Calculated properties

Q: What does r²SCAN give for intermetallic In5Ga3 (Cmmm, orthorhombic)?
A: The cohesive energy is 2.50 eV/atom, the states at Fermi level is 0.41 per eV per atom, the unenhanced Sommerfeld coefficient is 7.76 mJ/(mol K²) and the density is 7.01 g/cm³.

Q: What does r²SCAN give for intermetallic Yb2Cu2In (P4/mbm, tetragonal)?
A: The cohesive energy is 3.21 eV/atom, the states at Fermi level is 0.89 per eV per atom, the unenhanced Sommerfeld coefficient is 10.45 mJ/(mol K²), the density is 9.32 g/cm³ and the formation energy with spin-orbit coupling is -0.383 eV/atom.

Task: estimate the r²SCAN result for MgCr2B6 (Immm).
Answer: cohesive energy 5.33 eV/atom, states at Fermi level 0.37 per eV per atom, unenhanced Sommerfeld coefficient 7.74 mJ/(mol K²) and density 3.99 g/cm³

Task: estimate the r²SCAN result for intermetallic Cr6NiRh5 (Immm, orthorhombic).
Answer: cohesive energy 4.52 eV/atom, states at Fermi level 1.04 per eV per atom, unenhanced Sommerfeld coefficient 29.4 mJ/(mol K²) and density 9.21 g/cm³

Q: What does r²SCAN give for intermetallic Zr2PdPt (Pmn21, orthorhombic)?
A: The cohesive energy is 6.23 eV/atom, the states at Fermi level is 0.66 per eV per atom, the unenhanced Sommerfeld coefficient is 6.24 mJ/(mol K²), the density is 10.55 g/cm³ and the formation energy with spin-orbit coupling is -0.943 eV/atom.

Q: What does r²SCAN give for intermetallic Ti3Mn4Al (P4/mmm, tetragonal)?
A: The cohesive energy is 4.01 eV/atom, the states at Fermi level is 0.85 per eV per atom, the unenhanced Sommerfeld coefficient is 16.00 mJ/(mol K²) and the density is 5.60 g/cm³.

Q: What does r²SCAN give for AmBaCu3O6Sr (P4mm, tetragonal)?
A: The cohesive energy is 4.92 eV/atom, the states at Fermi level is 0.11 per eV per atom, the unenhanced Sommerfeld coefficient is 3.2 mJ/(mol K²), the density is 7.20 g/cm³ and the formation energy with spin-orbit coupling is -2.028 eV/atom.

Task: estimate the r²SCAN result for TaMnFe (Imma).
Answer: cohesive energy 5.37 eV/atom, states at Fermi level 0.51 per eV per atom, unenhanced Sommerfeld coefficient 3.63 mJ/(mol K²), density 11.89 g/cm³ and formation energy with spin-orbit coupling -0.093 eV/atom